Simulation summary

DFT (r2SCAN) run on yttrium manganese aluminum carbide (YMn2AlC) (Cmcm) finished: electric field gradient Vzz at Y = -1.82 ×10²¹ V/m², yttrium electric field gradient (EFG) asymmetry parameter = 0.58, electric field gradient Vzz at Mn = 4.52 ×10²¹ V/m², manganese electric field gradient (EFG) asymmetry parameter = 0.94, magnitude of CQ(Mn) = 36.1 MHz, frequency of the uppermost Mn NQR line = 9.63 MHz
r2SCAN+rVV10 run on hexagonal Re(10-11) grown on orthorhombic Ta3N5(110) (remark: this method failed a lab check: work of separation) finished: work of interfacial separation = 3.02 J/m²
DFT (r2SCAN) run on radium tin tungsten oxide (RaSnWO6) (Pc), NM calculation finished: V/N = 16 Å^3/atom
r2SCAN+rVV10 run on amorphous Ge25Sb14Ga6Se55 (remark: a learned potential made the glass) finished: mass density ρm = 4.87 g/cm³
r2SCAN+rVV10 run on La4SiPS2 (P2/m) finished: absorption cross section per unit volume of a small sphere in water from 400 to 700 nm = 13 μm²/μm³, absorption cross section per unit volume of a small sphere in water from 700 to 1350 nm = 9.4 μm²/μm³
DFT (r2SCAN) run on V2Mo3Ru (I41/amd) finished: DOS(EF) = 0.62 per eV per atom
DFT (r2SCAN) run on BiBaO2I (Cmcm) finished: DOS effective mass md* of the conduction band = 1.0 m_0, effective density of states at the conduction band edge at 300 K = 2.6e+19 cm⁻³, energy separation to the next conduction band = 0.29 eV, hole mass = 2.7 m_0, valence-band density-of-states effective mass = 4.7 m_0, effective density of states in the valence band at 300 K = 2.6e+20 cm⁻³
r2SCAN+D3(BJ) run on AgHg2InS4 (I-42m) finished: heat of formation = -0.4 eV/atom
DFT (r2SCAN) run on MgRuPt6 (C2/m) finished: spontaneous magnetization = 0.25 T, spin polarization at the Fermi level = 1 %
r2SCAN shifted to the HSE06 gap run on barium calcium gallium oxide (BaCaGa4O8) (P-31m) finished: refractive index perpendicular to the c axis at 589 nm = 1.82, refractive index for 589 nm light polarised parallel to the c-axis = 1.80
DFT (PBEsol) run on Cd2Hg6Se3STe4 (Pm) finished: heat of formation = -0.2 eV/atom
MS-B86bl run on W4Ge3Si5 (Amm2), aluminum at the silicon position (next to 3 Ge, 2 Si and 5 W), 20% Al doping finished: density of states within about 0.4 eV of the Fermi energy = 0.249 states/eV per atom
r2SCAN+rVV10 run on a-Si21.3Ge12O66.7 (remark: a learned potential made the glass; this method failed its lab check; its conductivities tend to be low) finished: harmonic (Allen-Feldman) thermal conductivity at 100 K = 0.422 W/m-K, harmonic (Allen-Feldman) thermal conductivity at 150 K = 0.552 W/m-K, harmonic (Allen-Feldman) thermal conductivity at 200 K = 0.634 W/m-K, harmonic (Allen-Feldman) thermal conductivity at 250 K = 0.691 W/m-K, harmonic (Allen-Feldman) thermal conductivity at 400 K = 0.792 W/m-K, harmonic (Allen-Feldman) thermal conductivity at 500 K = 0.829 W/m-K
DFT (r2SCAN) run on CoIrGa2 (Fm-3m) finished: ε′(633 nm) = -2.5, ε2 at 633 nm = 24
r2SCAN + SOC run on monoclinic Cu2SiS3 (Cc), conduction electrons finished: maximum S²σ/τ at 300 K = 14 ×10¹⁰ W/(m K² s), maximum S²σ/τ at 600 K = 33 ×10¹⁰ W/(m K² s), maximum S²σ/τ at 900 K = 46 ×10¹⁰ W/(m K² s)
r2SCAN+U run on aluminum chromium oxide (Al3CrO6) (R3) finished: maximum magnetic moment on an individual atom = 2.42 μ_B, spontaneous magnetization = 0.00 T, energy of the lowest non-ferromagnetic order relative to the ferromagnetic state = -1.6 meV per magnetic atom
r2SCAN+rVV10 run on R-3c Al6Ge5(10-11) on Pbcn CaNb2O6(100) finished: shortest interfacial contact distance = 1.79 Å
r2SCAN+U run on Fe3O2(O2)3 (R-3m) finished: N_3d(EF) of Fe in states/(eV·Fe atom) = 0.019, N_2p(EF) of O in states/(eV·O atom) = 0.071
DFT (r2SCAN) run on A15 niobium-tin (Pm-3n), gallium at the tin position, substitution level 1/8 finished: substitution energy E_sub = 0.1 eV
DFT (r2SCAN) run on rubidium thorium oxide (Rb4ThO4) (C2/m) finished: maximum phonon frequency = 514 cm^-1, DOS-weighted average phonon frequency ωav = 185 cm^-1, Debye temperature from the first moment of the phonon density of states = 355 K, largest gap in the phonon spectrum = 21 cm^-1, zero-point energy (ZPE) = 34.4 meV atom⁻¹, specific heat capacity at constant volume cV (T = 298 K) = 0.323 J/(g K)
DFT (r2SCAN) run on Hf2AgTeO8 (Cmmm) finished: one-dimensional rms displacement of Ag atoms at 298 K = 0.078 Å, one-dimensional rms displacement of Hf atoms at 298 K = 0.064 Å, one-dimensional rms displacement of Te atoms at 298 K = 0.054 Å, one-dimensional rms displacement of O atoms at 298 K = 0.083 Å
r2SCAN+rVV10 run on amorphous Si52La35Al13 oxynitride with 37% N (remark: a learned potential made the glass; this method failed its lab check; its conductivities tend to be low) finished: harmonic (Allen-Feldman) thermal conductivity at 600 K = 0.853 W/m-K
DFT (r2SCAN) run on vanadium antimonide (V2Sb) (I4/mmm) finished: modulus of rigidity = 54.6 GPa, Young's modulus of elasticity = 136 GPa, Poisson ratio (ν) = 0.24, crystallographic density Dx = 6.79 g/cm³, bulk modulus B = 88.5 GPa, A^U = 0.55
DFT (r2SCAN) run on Ca2LaCu4Ga2 intermetallic (C2/m) finished: modulus of rigidity = 28.8 GPa, Young's modulus of elasticity = 75.3 GPa, Poisson ratio (ν) = 0.31, crystallographic density Dx = 5.63 g/cm³, bulk modulus B = 65.1 GPa, A^U = 0.69